1. Y$_2$Ga$_2$AlN$_5$ (#166): DFT (PBEsol) conventional cell volume (hexagonal axes, 30 atoms) 334.1 Å³
2. AgCuSe (P4/nmm): DFT (r2SCAN) conventional cell volume 105.4 Å³, number of atoms in the cell 6
3. ordered HfTa$_{0.5}$Nb$_{0.5}$Ge (#71): DFT (PBEsol) conventional cell volume (12 atoms) 214.2 Å³
4. Sr$_2$InPO$_6$ (#123): MACE-MPA-0 (machine-learned potential) conventional cell volume (Z = 1) 126.4 Å³, volume per atom 12.64 Å³
5. 3R-WS$_2$: vdW-DF-cx conventional cell volume (hexagonal axes) 158.8 Å³, number of formula units Z 3
6. CsGdMo$_2$O$_8$ (#49): r2SCAN+U conventional cell volume (24 atoms) 395.3 Å³
7. cubic PbZrO$_3$: revPBE conventional cell volume (Z = 1) 74.50 Å³
8. Sc$_7$Pd$_3$H$_8$ (#123): DFT (r2SCAN) conventional cell volume 214.6 Å³, number of formula units Z 1, volume per atom 11.92 Å³
9. GaAl$_4$N$_5$ (#44): PET-OMat-S+D3(BJ) (machine-learned potential) conventional cell volume 212.9 Å³, number of formula units Z 2, volume per atom 10.64 Å³
10. ZrAgGe (P4/nmm): N12 conventional cell volume (Z = 2) 107.4 Å³
11. double perovskite Ba$_2$ZnMoO$_6$: DFT-LDA conventional cell volume 507.7 Å³, number of formula units Z 4
12. NbI$_2$Br$_3$ (#194): optB86b-vdW conventional cell volume (12 atoms) 488.0 Å³, volume per atom 40.67 Å³
13. In3AlP3Sb (Amm2): DFT (PBE) conventional cell volume (16 atoms) 435.7 Å³
14. Fe$_2$Ni$_9$Ge (#123): hybrid DFT (HSE06) conventional cell volume 135.4 Å³, number of atoms in the cell 12
15. γ′-AlNi$_3$ (#221): MACE-MPA-0 (machine-learned potential) conventional cell volume 45.17 Å³, number of atoms in the cell 4
16. LiScSTe (#9): DFT (PBEsol) conventional cell volume 431.3 Å³, number of atoms in the cell 16
17. GaPSe$_3$S (#1): r2SCAN+rVV10 conventional cell volume 149.2 Å³, number of atoms in the cell 6, volume per atom 24.87 Å³
18. In$_2$GaNAs$_2$ (#44): PET-OMAD-S (machine-learned potential) conventional cell volume (Z = 2) 256.5 Å³
19. Y$_2$Pd$_2$In (#127): r2SCAN+SOC conventional cell volume 219.7 Å³, number of atoms in the cell 10
20. Ga$_4$AlN$_2$As$_3$ (#44): PET-MAD-S 1.6 (machine-learned potential) conventional cell volume (20 atoms) 345.7 Å³
21. MnFeF5 (P-1): r2SCAN+U conventional cell volume 366.0 Å³, number of atoms in the cell 28
22. ordered Ba$_{0.5}$Ca$_{0.5}$TiO$_3$ (#160): DFT (r2SCAN) conventional cell volume (hexagonal axes, 30 atoms) 369.9 Å³
23. TaN (Pm): DFT (r2SCAN) conventional cell volume (Z = 12) 266.2 Å³
24. Bi$_4$O$_4$TeSe (#65): DFT (PBEsol) conventional cell volume 382.1 Å³, number of atoms in the cell 20
25. GeTe$_2$ (#164): r2SCAN+rVV10 conventional cell volume (Z = 1) 81.63 Å³
26. ordered Y$_2$CSe$_{0.5}$S$_{0.5}$ (#160): DFT (r2SCAN) conventional cell volume (hexagonal axes, 48 atoms) 947.0 Å³
27. TaS2 (R-3m): optB88-vdW conventional cell volume (hexagonal axes, 18 atoms) 353.5 Å³
28. V$_2$CrMnSi (#8): DFT (r2SCAN) conventional cell volume 128.5 Å³, number of formula units Z 2
29. Li3YBi2S6 (P-3m1): r2SCAN+D4 conventional cell volume (Z = 1) 250.0 Å³
30. cubic ZrO$_2$: HSEsol conventional cell volume (12 atoms) 127.8 Å³
31. delafossite ScCuO$_2$ (#166): DFT-LDA conventional cell volume (hexagonal axes) 146.8 Å³, number of atoms in the cell 12
32. cubic K3Sb (Fm-3m): RPBE conventional cell volume 669.9 Å³, number of formula units Z 4